Calculated properties

- ScTiH3 [P4/nmm, no. 129]: r2SCAN (remark: the magnetic order is undecided) total magnetic moment per formula unit 0.00 Bohr magnetons
- LiAg2Sb [I4/mmm, no. 139]: PBEsol total magnetic moment per formula unit 0.00 Bohr magnetons
- rutile chromium(IV) oxide: vdW-DF-C09 (remark: not the ground state) total spin moment 0.00 μB per formula unit
- TiAu2 [I4/mmm, no. 139]: LAK magnetic moment 0.47 μB/formula unit
- Sr2InO3Cl [P4/nmm, no. 129]: r2SCAN+rVV10 net moment per formula unit 0.00 μB
- PtGeS [P213, no. 198]: r2SCAN total magnetic moment per formula unit 0.00 μB
- Fe5Ir3 [Cmmm, no. 65]: r2SCAN total magnetic moment 18.5 μB per formula unit
- Hf2CoNi3Si4 [C222, no. 21]: r2SCAN (remark: another spin order may be lower) total magnetic moment per formula unit 1.36 Bohr magnetons